| crystal | space group | system | functional | surface formation energy [J/m^2] |
|---|---|---|---|---|
| Ti3Ru | Immm | (013) surface | r2SCAN meta-GGA | 2.3 |